Simulation summary

tetragonal NbAs(001) on a cubic GaP(100) substrate; r²SCAN+rVV10; shortest distance across 2.36 Å; interface dipole -1.96 eV
fcc Ni(110) on a cubic AlSb(110) substrate; r²SCAN+rVV10; shortest distance across 2.41 Å; interface dipole -0.17 eV